Simulation summary

formula	theory	unit cell volume [Å³]	number of formula units Z
C16 Zr₂Ni	vdW-DF2	235.3	4